- α-quartz silicon(IV) oxide, Mg_Si–B_Si: HSE06 (0/-1) charge transition level above the VBM 3.26 eV, (0/-1) charge transition level below the CBM 4.52 eV, (-1/-2) charge transition level above the VBM 3.41 eV, (-1/-2) charge transition level below the CBM 4.37 eV
- a-ZrSiO (atomic ratio Zr:Si:O = 16.7:16.7:66.7), Bi_Zr center, site-averaged: HSE06 (remark: this method failed its lab check; a learned potential made the glass) (+1/-1) charge transition level above the VBM 1.42 eV, (+1/-1) charge transition level below the CBM 4.15 eV
- CuPdSbS3 [P2_12_12_1, no. 19], Cu_Pd center: r²SCAN with HSE06 band edges (0/-1) charge transition level above the VBM 1.05 eV, (0/-1) charge transition level below the CBM 0.29 eV
- WMoSe4 [P-6m2], Se on Mo's site: r²SCAN+rVV10 with HSE06 band edges (remark: further charges may be stable) (0/-1) charge transition level above the VBM 0.63 eV, (0/-1) charge transition level below the CBM 0.79 eV, (-1/-2) charge transition level above the VBM 1.29 eV, (-1/-2) charge transition level below the CBM 0.13 eV
- monoclinic ZrO2 [P21/c], Cl on O's site next to a vacancy of O: PBE0 (+3/+2) charge transition level above the VBM 4.24 eV, (+2/+1) charge transition level above the VBM 4.50 eV, (+1/0) charge transition level above the VBM 5.09 eV, (0/-1) charge transition level above the VBM 5.41 eV, (-1/-2) charge transition level above the VBM 5.54 eV
- SrThBr6 [Pmma, no. 51], Tm_Th center: r²SCAN+rVV10 with HSE06 band edges (remark: further charges may be stable; 4f levels left out) (0/-1) charge transition level above the VBM 0.97 eV, (0/-1) charge transition level below the CBM 2.84 eV
- SbSe2 [C2/m, no. 12], H_i center: r²SCAN+rVV10 with HSE06 band edges (+1/-1) charge transition level above the VBM 0.56 eV, (+1/-1) charge transition level below the CBM 0.66 eV
- sinoite (disilicon dinitride oxide), H_i–V_Si: HSE06 (remark: v_Si–H_i(-3) may not be converged) (-2/-3) charge transition level above the VBM 3.42 eV, (-2/-3) charge transition level below the CBM 3.19 eV
- chalcopyrite cadmium germanium diphosphide, In_Cd center: r²SCAN with HSE06 band edges (+1/0) charge transition level above the VBM 1.66 eV, (+1/0) charge transition level below the CBM 0.01 eV; vs experiment: CdGeP2 (I-42d): defect level below the conduction band = 0.25 eV (for In, 2.4 to 300 K, donor, transport)
- anhydrite (CaSO4) [Cmcm], C on O's site, site 8f at 0 0.2 0.58: HSE06 (-1/-2) charge transition level above the VBM 5.54 eV, (-1/-2) charge transition level below the CBM 2.55 eV
- ordered AgGa0.5Al0.5Se2 [I-4, no. 82], Ni_Ga center: HSE06 (0/-1) charge transition level above the VBM 0.36 eV, (0/-1) charge transition level below the CBM 1.53 eV
- barium digermanide [Pnma, no. 62], V_Ge center, direct coordinates 0.42 0.25 0.59, Wyckoff symbol 4c: DD-RSH-CAM (+2/+1) charge transition level above the VBM 0.14 eV, (+2/+1) charge transition level below the CBM 0.83 eV, (+1/0) charge transition level above the VBM 0.43 eV, (+1/0) charge transition level below the CBM 0.54 eV, (0/-1) charge transition level above the VBM 0.87 eV, (0/-1) charge transition level below the CBM 0.10 eV
- α-aluminum(III) oxide, Mg_Al–C_Al: PBE0 (remark: C_Al–Mg_Al(-4) has rearranged away from the named sites; the host may rearrange around C_Al–Mg_Al(-4); C_Al–Mg_Al(-4) may not be converged) (-2/-4) charge transition level above the VBM 6.83 eV
- Li8Nb2O9 [P-1, no. 2], Nb_Li center, 2i position, fractional coordinates 0.29, 0.63, 0.05: HSE06 (remark: further charges may be stable) (+4/+2) charge transition level above the VBM 3.03 eV, (+4/+2) charge transition level below the CBM 1.91 eV, (+2/+1) charge transition level above the VBM 3.91 eV, (+2/+1) charge transition level below the CBM 1.03 eV, (+1/0) charge transition level above the VBM 3.95 eV, (+1/0) charge transition level below the CBM 0.99 eV
- yttrium oxide fluoride [P2_1/c, no. 14], C_O center: HSE06 (remark: further charges may be stable) (0/-1) charge transition level above the VBM 3.64 eV, (0/-1) charge transition level below the CBM 3.02 eV, (-1/-2) charge transition level above the VBM 4.47 eV, (-1/-2) charge transition level below the CBM 2.19 eV
- orthorhombic lanthanum lutetium oxide, Lu_i center: r²SCAN with HSE06 band edges (+3/+2) charge transition level above the VBM 4.48 eV, (+3/+2) charge transition level below the CBM 1.88 eV, (+2/+1) charge transition level above the VBM 4.71 eV, (+2/+1) charge transition level below the CBM 1.65 eV, (+1/0) charge transition level above the VBM 5.04 eV, (+1/0) charge transition level below the CBM 1.32 eV
- ordered Mg0.25Cd0.5Zn0.25Se [I-4, no. 82], Pr_Cd center, direct coordinates 0 0.5 0.25, Wyckoff symbol 2c: r²SCAN+rVV10 with HSE06 band edges (remark: further charges may be stable; 4f levels left out) (+1/0) charge transition level above the VBM 2.20 eV, (+1/0) charge transition level below the CBM 0.03 eV
- BaCaMgSbP [Cmc21], interstitial H: r²SCAN+rVV10 with HSE06 band edges (+1/-1) charge transition level above the VBM 0.57 eV, (+1/-1) charge transition level below the CBM 0.73 eV
- ZnInGeAs3 [Cm, no. 8], C_As center, position 2a, x/a = 0.51, y/b = 0, z/c = 0.23: r²SCAN+rVV10 with HSE06 band edges (0/-1) charge transition level above the VBM 0.04 eV, (0/-1) charge transition level below the CBM 0.26 eV
- AgCd2AlS4 [I-42m, no. 121], V_Cd center: HSE06 (-1/-2) charge transition level above the VBM 0.95 eV, (-1/-2) charge transition level below the CBM 1.52 eV
- chalcopyrite AgInS2 [I-42d], In on Ag's site: HSE06 (remark: further charges may be stable) (+2/+1) charge transition level above the VBM 1.43 eV, (+2/+1) charge transition level below the CBM 0.10 eV
- Cd2TeSe [I-42d], Se vacancy: DD-RSH-CAM (remark: further charges may be stable) (+2/0) charge transition level above the VBM 1.21 eV, (+2/0) charge transition level below the CBM 0.67 eV
- Y4Hf3O12 [P-1, no. 2], Y_i center: HSE06 (+3/+1) charge transition level above the VBM 4.74 eV, (+3/+1) charge transition level below the CBM 1.37 eV
- gallium monoarsenide, V_As–Be_Ga: r²SCAN (remark: the host may rearrange around Be_Ga–v_As(-2)) (0/-2) charge transition level above the VBM 0.88 eV